Calculated properties

[DFT (PBEsol)] Sn [Fm-3m]: crystal density = 7.504 g cm⁻³, mean nearest-neighbor separation = 3.337 Å, unit cell dimension a = 4.719 Å, min. NN distance for Sn = 3.337 Å; vs observed: Sn (white tin, I41/amd): density = 7.3 g/cm³ (293 K)
[r2SCAN meta-GGA] V4W3Os5 [P4/mmm, no. 123]: crystal density = 16.49 g cm⁻³, cohesive energy of the solid = 7.07 eV per atom, density of states at the Fermi level = 0.71 per eV per atom
[r2SCAN+rVV10] SrAsBr [P2_1/m, no. 11]: crystal density = 4.92 g cm⁻³, E_hull (compound itself excluded from the hull) = -27 meV per atom, cohesive energy of the solid = 3.87 eV per atom
[r2SCAN meta-GGA] BiUTe [P4/nmm, no. 129]: crystal density = 10.20 g cm⁻³, E_hull (compound itself excluded from the hull) = -97 meV per atom, cohesive energy of the solid = 4.19 eV per atom, density of states at the Fermi level = 0.55 per eV per atom
[r2SCAN meta-GGA] Ti3Ta2N6 [C2/m, no. 12]: crystal density = 8.53 g cm⁻³, cohesive energy of the solid = 6.96 eV per atom, density of states at the Fermi level = 0.33 per eV per atom
[r2SCAN+rVV10] ZrCl3 [P-1]: crystal density = 3.43 g cm⁻³, E_hull (compound itself excluded from the hull) = 34 meV per atom, cohesive energy of the solid = 4.56 eV per atom; vs observed: ZrCl3 (phase not stated): density = 3.05 g/cm³
[r2SCAN+U] CrReO4 [I4_1md, no. 109]: crystal density = 7.98 g cm⁻³, density of states at the Fermi level = 0.151 per eV per atom
[DFT (PBE)] PbTeO3 [P41]: crystal density = 6.93 g cm⁻³, E_hull (compound itself excluded from the hull) = -2 meV per atom, cohesive energy of the solid = 4.04 eV per atom; vs observed: PbTeO3 (plumbotellurite): density = 7.16 g/cm³ (X-ray)
[rev-vdW-DF2] Rb2O [P-3m1, no. 164]: crystal density = 3.46 g cm⁻³, E_hull (compound itself excluded from the hull) = 36 meV per atom; vs observed: Rb2O (cubic, Fm-3m): density = 4 g/cm³ (298 K)
[DFT (PBEsol)] CuAu-I ordered InGaAs2 [P-4m2, no. 115]: crystal density = 5.465 g cm⁻³, mean nearest-neighbor separation = 2.514 Å, unit cell dimension a = 4.148 Å, c-axis lattice parameter = 5.904 Å, mean distance d_avg of the 4 nearest atoms from the As site = 2.547 Å
[r2SCAN+U] Ni7O8 [P21/m]: crystal density = 6.31 g cm⁻³, E_hull (compound itself excluded from the hull) = 51 meV per atom
[DFT (PBEsol)] B1 CaSe, under uniaxial strain of +1.5% in the [001] direction: crystal density = 3.873 g cm⁻³, mean nearest-neighbor separation = 2.928 Å, shortest Ca–neighbor distance in the first coordination shell = 2.928 Å, longest center-to-vertex distance in the Ca coordination polyhedron = 2.978 Å, ⟨ε_⊥⟩ = -0.203 %; vs observed: unstrained CaSe (Fm-3m): density = 3.8 g/cm³